SrZrSi2O7 in C2, +2% biaxial strain in the (001) plane
functional: r2SCAN+D3(BJ)
lowest zone-center optical phonon frequency (negative if imaginary): 49.00 cm^-1
ε$_∞$ (isotropic average): 3.193
mean long-wavelength refractive index: 1.787

IrPt in R$\bar{3}$m
functional: r²SCAN
longitudinal acoustic velocity (polycrystalline average): 4.834 km s⁻¹
shear sound speed (polycrystalline): 2.510 km s⁻¹
Debye temperature from elastic wave velocities: 340.8 K

PbFCl-type barium chloride fluoride
functional: PBE+D3
bulk modulus B$_0$: 45 GPa
measured: bulk modulus = 62 GPa

Mg2CdTe3 in Cc
functional: r2SCAN+rVV10
ΔH$_f$: -0.86 eV atom⁻¹

Nb3C2As in P63/mmc
functional: r²SCAN
Nb 4d PDOS at E$_F$ (states/eV/Nb atom): 0.94
C 2p PDOS at E$_F$ (states/eV/C atom): 0.28
As 4s PDOS at E$_F$ (states/eV/As atom): 0.030
As 4p PDOS at E$_F$ (states/eV/As atom): 0.21

SrAg2Te2 in I4/mmm
functional: r2SCAN+D3(BJ)
ΔH$_f$: -0.79 eV atom⁻¹

BaPtTeO$_6$ in P312
functional: r2SCAN with spin–orbit coupling
valence-band spin splitting Δ$_v$: 180 meV
conduction-band spin splitting: 110 meV

Zr5TiN6 in C2/m, neutral Zr vacancy (site 3 of 3), 36-atom cell, from the pure elements
functional: GGA-PBEsol
remark: doubtful
formation enthalpy: 3.45 eV

Ta$_2$Mn in I4/mmm
functional: r²SCAN
intermediate-to-maximum principal plasma frequency ratio: 1
integrated solar absorptance A$_{sol}$ of an optically flat surface: 41 %
light transmittance τ$_v$ of a layer of thickness 10 nm under daylight illumination: 11 %
plasmonic FOM (−Re ε/Im ε) at 633 nm: 0.00
optical reflectance for 633 nm light: 59 %
reflectivity difference ΔR between polarisations at λ = 633 nm: 0 points

beta-bismuth(III) oxide, (110) slab, O termination above Bi
functional: r²SCAN
surface energy per unit area: 0.33 J m⁻²

Lu$_5$B$_9$O$_{21}$ in P2/c
functional: r²SCAN
magnetic moment per atom: 0.00 μB per atom

magnesium zirconate in R$\bar{3}$, p-type conduction
functional: HSE06 with spin–orbit coupling
highest power factor normalised by the relaxation time at 300 K: 36 ×10¹⁰ W/(m K² s)
highest power factor normalised by the relaxation time at 600 K: 36 ×10¹⁰ W/(m K² s)
highest power factor normalised by the relaxation time at 900 K: 34 ×10¹⁰ W/(m K² s)

Ca$_5$As$_4$P$_4$ in C2/m, (110) slab, P termination above As, from the bulk band edges
functional: r²SCAN
surface electron affinity (EA): 3.52 eV

Co$_2$NbIn in Fm$\bar{3}$m
functional: r²SCAN
D$_{calc}$: 9.34 g/cm^3
energy relative to competing phases: -48 meV per atom
atomisation energy per atom: 4.70 eV atom⁻¹
DOS(E$_F$): 0.21 per eV per atom

Cu$_4$Si in Cmmm
functional: GGA-PBEsol
lowest zone-center optical phonon frequency (negative if imaginary): 77.94 cm^-1

ordered Zn$_{0.5}$Hg$_{0.5}$S$_{0.25}$Se$_{0.25}$Te$_{0.5}$ in Fmm2
functional: Stillinger-Weber (force field)
bulk modulus B$_0$: 62 GPa

ZrAgB in P-3m1
functional: r²SCAN
calculated E$_{gap}$: 0.00 eV

La$_2$CuZnAs$_2$O$_2$ in P$\bar{4}$m2
functional: r²SCAN
real part ε$_1$ of the complex permittivity for 633 nm light: 7.2
imaginary part of the dielectric constant at a wavelength of 633 nm: 0.83

ordered Sn$_{0.125}$Ge$_{0.625}$Si$_{0.25}$ in R3m
functional: r2SCAN+SOC
ΔH$_f$: 0.06 eV atom⁻¹

Ca3Cu3Si in C2/m
functional: r²SCAN
energy width ΔE of the hyperbolic window: 0.00 eV
average imaginary part of the interband relative permittivity (800–2500 nm): 32

ReB4 in P63/mmc
functional: BEEF-vdW
elastic stiffness c33: 996 GPa
elastic stiffness c44: 170 GPa
elastic stiffness c66: 222 GPa

FeCo$_2$Pt in P4mm, neutral iron vacancy (V$_{Fe}$), 32 atoms per supercell, pure elements as reference
functional: SevenNet-l3i5 (machine-learned potential)
formation enthalpy: 1.42 eV

Sr5Ga6O14 in P21/c, Si on Ga's site, site 4e at 0.39 0.06 0.21
functional: HSE
transition level ε(+1/0) measured from the VBM: 4.72 eV
transition level ε(+1/0) measured down from the CBM: 0.04 eV

ordered Cs$_{0.25}$Rb$_{0.25}$Na$_{0.5}$Br$_{0.25}$Cl$_{0.75}$ in Cm
functional: PET-MAD-S 1.6 (machine-learned potential)
remark: without LO-TO splitting
highest phonon wavenumber at q = 0 (without LO–TO splitting): 190 cm^-1

Mo$_{10}$B$_4$AsP in I422, under uniaxial strain of -1% in the [100] direction
functional: PET-OMAD-S (machine-learned potential)
mean atomic volume: 12.4 Å³/atom

Al$_{0.633}$V$_{0.367}$Sb in F$\bar{4}$3m, substitutionally disordered alloy
functional: r2SCAN+rVV10
ΔH$_f$: 0.01 eV atom⁻¹

Na3Ca2US6 in #12
functional: r²SCAN
distance between the nearest uranium and sulfur atoms: 2.63 Å
distance between the nearest calcium and sulfur atoms: 2.82 Å
distance between the nearest sodium and sulfur atoms: 2.87 Å

Ru2TiSi in Fm-3m
functional: r2SCAN with spin–orbit coupling
remark: The undoped crystal's own electrons and holes change the coefficient by 10 μV/K or more up to 10¹⁹ per cm³ at 300 K, up to 10¹⁹ at 600 K and up to 10²⁰ at 900 K, and the second set's often at heavier doping and lower temperature too. Those values hang on the gap, and on giving electrons and holes the same relaxation time. HSE06 gives these bands a gap of 0.71 eV
intrinsic electrical conductivity divided by the relaxation time at 300 K: 0.42 ×10¹⁸ per Ω m s
intrinsic electrical conductivity divided by the relaxation time at 600 K: 2.4 ×10¹⁸ per Ω m s
intrinsic electrical conductivity divided by the relaxation time at 900 K: 5.7 ×10¹⁸ per Ω m s

Ba$_2$LaSbO$_6$ in C2/m, neutral oxygen vacancy (V$_{O}$), O-rich chemical potentials, position 8j, (x, y, z) = (0.03, 0.27, 0.3)
functional: r²SCAN
energy of formation with atoms fixed at their unrelaxed positions: 5.41 eV
variation of the total magnetic moment: 0.0 μ_B

Rh4SnSi3 in Pm
functional: r²SCAN
ρ × λ (worst axis): 55.8 ×10⁻¹⁶ Ω m²

NaGaGeS$_4$ in I$\bar{4}$
functional: B3LYP
calculated E$_{gap}$: 4.01 eV

CuBiSb in I4mm, at the lattice parameters of CuInSb
functional: r2SCAN+D3(BJ)
average nearest-neighbor distance: 2.807 Å
Bi-site bond length averaged over the 13 nearest neighbours: 3.243 Å